Computed values

[DFT-HSE06] SnZnTe2 [R3m], at 1 GPa: theoretical lowest direct bandgap = 0.681 eV
[DFT-r2SCAN] monoclinic NdTlP4O12 [No. 14]: ⟨q_Bader⟩(Tl) = 0.86 e, ⟨q_Bader⟩(Nd) = 2.41 e, ⟨q_Bader⟩(P) = 3.87 e, ⟨q_Bader⟩(O) = -1.56 e
[DFT-r2SCAN] cubic InPt4La [No. 216]: mean La Bader volume = 18.9 Å3, mean Pt Bader volume = 19.2 Å3, mean In Bader volume = 18.3 Å3
[DFT-r2SCAN] CsCl-type AuLu: R at λ = 450 nm = 31 %, R at λ = 550 nm = 43 %, R at λ = 633 nm = 65 %, R at λ = 650 nm = 71 %
[DFT-r2SCAN] NbP [I41md], dilute Fe solute (remark: it replaces Nb): ΔH_sol at saturation = 1.63 eV, change in volume on solute incorporation = -3.2 Å³ per solute atom, solute magnetic moment = 2.9 μB
[r²SCAN+U] monoclinic SnCoLa2O6 [No. 14]: mean La Bader volume = 17.9 Å3, mean Co Bader volume = 9.1 Å3, mean Sn Bader volume = 9.6 Å3, mean O Bader volume = 12.8 Å3
[DFT-r2SCAN] tetragonal SnHf2As3 [No. 115]: ρ(300 K) = 34.6 μΩ cm
[HSE06 + SOC] monoclinic C2H6Ag2N12 [No. 15] (remark: The electrons are so heavy that they may hop rather than move in bands, which the calculation assumes): undoped σ/τ along the second-best conducting axis at 900 K = 0.00020 ×10¹⁸ per Ω m s, smallest principal value of intrinsic σ/τ at 900 K = 0.00013 ×10¹⁸ per Ω m s
[DFT-r2SCAN] In4Al3P7 [Imm2]: ρ = 3.85 g/cc, energy relative to competing phases = 10 meV per atom, cohesive energy = 3.67 eV/atom
[r²SCAN+rVV10] triclinic ordered Ge2BiTa0.5Nb0.5O6 [No. 1]: electron effective mass m* = 1.47 mₑ
[r²SCAN+U] orthorhombic LiVO5P, 600 K: κ_ph = 2.3 W/m-K, lattice contribution to thermal conductivity in the isotopically pure limit = 2.3 W/m-K, phonon thermal conductivity κ_ph in grains of size 100 nm = 2.1 W/m-K, phonon thermal diffusivity = 0.66 mm²/s, volumetric specific heat at constant volume = 3.45 MJ/(m³ K), heat-capacity-weighted anharmonic phonon linewidth as a percentage of frequency = 7.6
[DFT-r2SCAN] TiCr2Mn [F-43m]: imaginary part of the dielectric constant due to interband transitions at 3 eV = 19, imaginary part of the dielectric constant due to interband transitions at 5 eV = 13